Calculations on Al4CN2O (I-42m, #121) with r2SCAN yield a frequency of the lowest Γ-point optical mode (negative values denote imaginary frequencies) of 316.0 1/cm, a lattice thermal conductivity (κ_xx + κ_yy + κ_zz)/3 at 300 K of 87.94 W/(m·K), a lattice thermal conductivity perpendicular to the c axis at 300 K of 88.34 W/(m·K) and a directionally averaged lattice thermal conductivity at 300 K without isotope scattering of 88.08 W/(m·K). Calculations on ZnNi3Mg2 (P6_3/mmc, #194) with r2SCAN yield a bulk elastic modulus of 122 GPa.